Computed values

Calculations on orthorhombic NaGaGeTe<sub>3</sub> (space group No. 63) with r2SCAN+rVV10 yield an interband absorption onset energy of 0.54 eV, a solar absorptance at zero transmittance of 60 %, a luminous transmittance of a 10 nm thick film of 27 %, a hyperbolic bandwidth of 0.00 eV and an interband ε<sub>2</sub> averaged over 800–2500 nm of 2.5.